First-principles data

r²SCAN gives orthorhombic SrCaAg10 [Pmmm] an unscreened Drude plasma frequency ħω_p of 6.37 eV, a minimum unscreened plasma energy over polarizations of 5.40 eV, a ħω of the lowest plasmon of 3.36 eV, a width of the transparency window above the plasmon of 0.00 eV, a −ε1/ε2 at 633 nm of 2.6 and an αs (opaque sample) of 20 %.
r2SCAN + spin-orbit coupling gives n-type carriers in orthorhombic In4Se3 [Pnnm] (remark: The undoped crystal's own electrons and holes change the coefficient by 10 μV/K or more up to 10¹⁸ per cm³ at 600 K and up to 10¹⁹ at 900 K, and the second set's often at heavier doping and lower temperature too. Those values hang on the gap, and on giving electrons and holes the same relaxation time. r2SCAN usually makes a gap too narrow. HSE06 gives these bands a gap of 0.59 eV) a (PF/τ)_max (300 K, abs(S) ≥ 100 μV/K) of 2.0 ×10¹⁰ W/(m K² s) and a (PF/τ)_max (600 K, abs(S) ≥ 100 μV/K) of 11 ×10¹⁰ W/(m K² s).